First-principles data

compound, symmetry, method, result
InAl4BiSb4, R3m, HSE06+D3, "unit cell volume (hexagonal axes, 30 atoms) 888.6 Å³"
AlNb(PO4)2(SO4), Cc, DFT (r2SCAN), unit-cell volume (Z = 4) 901.7 Å³